Simulation summary

* Au₃InSb₂ (gold indium antimonide) in I4/mmm: DFT-PBEsol conventional cell volume 270.4 Å³, number of atoms in the cell 12, volume per atom 22.53 Å³
* intermetallic TiFe₂Co₂Ni in P4/nmm: DFT (r2SCAN) cell volume 145.2 Å³, number of atoms in the cell 12